Computed values

Li2SnGeSe2S2 (Fmm2) by r2SCAN meta-GGA -> frequency of the lowest Γ-point optical mode (negative values denote imaginary frequencies) 51.32 cm⁻¹